Computed values

When YScSe2 in R3m, no. 160 is calculated with PBEsol, the cell volume V (hexagonal axes, 12 atoms) is 257.5 Å³.
We ran vdW-DF3-opt2 on NO3Cl in P2_1/m, no. 11 and found that its cell volume V (10 atoms) is 159.1 Å³ and its volume per atom is 15.91 Å³.
When Eu3Ni4Ga4 in I-43m, no. 217 is calculated with r²SCAN, the cell volume V is 407.2 Å³, the number of formula units Z is 2 and the volume per atom is 18.51 Å³.
We ran r²SCAN+U on Na3CoF6 in P2_1/c, no. 14 and found that its cell volume V is 242.8 Å³ and its number of atoms in the cell is 20.
When BaSrTi2O6 in Amm2, no. 38 is calculated with PBE, the cell volume V is 258.1 Å³ and the number of atoms in the cell is 20.
We ran r²SCAN+rVV10 on Cs7Fe4S8 in Cc, no. 9 and found that its cell volume V is 2362 Å³ and its number of formula units Z is 4.
We ran PBEsol on AgGaSn in Fmmm and found that its cell volume V (Z = 8) is 492.6 Å³.
When Na2YInO4 in P2/m, no. 10 is calculated with HSE06, the cell volume V is 104.8 Å³ and the number of formula units Z is 1.
When BaAgP in P6_3/mmc, no. 194 is calculated with revTPSS, the cell volume V (6 atoms) is 153.7 Å³.
We ran MACE-MPA-0 (machine-learned potential) on TiWRu2 in P4/mmm and found that its cell volume V is 58.09 Å³, its number of formula units Z is 1 and its volume per atom is 14.52 Å³.
We ran r²SCAN on Ni4Si7P in P-43m, no. 215 and found that its cell volume V is 157.6 Å³, its number of atoms in the cell is 12 and its volume per atom is 13.13 Å³.
We ran LDA on Cr2Ir2Co2GaSi in P-4m2, no. 115 and found that its cell volume V (8 atoms) is 96.44 Å³.
When Ca2IrNiO6 in I4/m, no. 87 is calculated with PBEsol, the cell volume V (20 atoms) is 216.3 Å³ and the volume per atom is 10.82 Å³.
When MgPd3Al3 in R-3m, no. 166 is calculated with r²SCAN, the cell volume V (hexagonal axes) is 337.3 Å³, the number of atoms in the cell is 21 and the volume per atom is 16.06 Å³.
We ran vdW-DF3-opt2 on cubic BaF2 and found that its cell volume V (12 atoms) is 235.4 Å³.
When C6H8F4Hg2N2 in P-1 is calculated with rVV10, the cell volume V is 221.7 Å³, the number of atoms in the cell is 22 and the volume per atom is 10.08 Å³.